Calculated properties

According to r2SCAN+rVV10, monoclinic CsOH (space group P21/m) has a conduction-band density-of-states effective mass of 0.39 m_e, an electron effective density of states (Nc) at 300 K of 6.1e+18 per cm³, an energy distance from the lowest conduction band to the next of 0.30 eV, an effective mass of holes of 2.4 m_e, a hole DOS effective mass of 5.1 m_e and an effective density of states in the valence band at 300 K of 2.9e+20 per cm³.
At the r2SCAN+rVV10 level, triclinic Cs2NbBrCl6 (space group P-1) shows a conduction-band density-of-states effective mass of 5.5 m_e, an electron effective density of states (Nc) at 300 K of 3.3e+20 per cm³, an energy distance from the lowest conduction band to the next of 0.00 eV, an effective mass of holes of 3.8 m_e, a hole DOS effective mass of 7.9 m_e and an effective density of states in the valence band at 300 K of 5.6e+20 per cm³.